Simulation summary

Calculations on NaGaAs (C2/m) with DFT (r2SCAN) yield an average nearest-neighbor distance at the 4-coordinate Ga site of 2.547 angstrom.